DFT results

We ran r²SCAN+U+rVV10 on BaMnH2Cl8 (C2/m, no. 12) and found that its unit cell volume (Z = 2) is 559.2 Å³.
We ran PBE+D3(BJ) on TlGaSeTe (P-3m1) and found that its volume of the unit cell is 237.5 Å³ and its number of atoms in the cell is 8.